With r²SCAN, we obtain for Ba2(CN2)F2 in P-3m1, #164 (at 300 kelvin) an isochoric heat capacity Cv of 1.66 MJ/(m³ K) and a force from third-order IFCs as % of that from second-order IFCs at classical thermal displacements of 19.

Calculations on Dy2Zn(SO4)2(TeO3)2 in P-1 (at 300 K) with r²SCAN yield an isochoric heat capacity Cv of 2.17 MJ/(m³ K).

With r²SCAN, we obtain for LaC2IO6 in C2/c, #15 (at 300 kelvin) an isochoric heat capacity Cv of 1.80 MJ/(m³ K).

Calculations on Ti2O(PO4)2 in P-1, #2 (at 300 kelvin) with r²SCAN yield an isochoric heat capacity Cv of 1.76 MJ/(m³ K).